DFT results

Formula; Space group; Case; Functional; Frequency ω at which the normalized cumulative κL reaches 50% [cm^-1]; Frequency ω at which the normalized cumulative κL reaches 90% [cm^-1]
AgCuIn2Te4; I-42m; at 300 K; r2SCAN+rVV10; 23; 62